{"formula": "Zn5TaZr4", "sg": "P4/mmm, No. 123", "xc": "r2SCAN", "n(Zr 4d) per atom summed over filled states": 3.5, "occupied Zr 4d band center relative to the Fermi level [eV]": -1.79, "n(Ta 5d) per atom summed over filled states": 4.5, "occupied Ta 5d band center relative to the Fermi level [eV]": -2.06, "n(Zn 3d) per atom summed over filled states": 9.9, "occupied Zn 3d band center relative to the Fermi level [eV]": -7.37}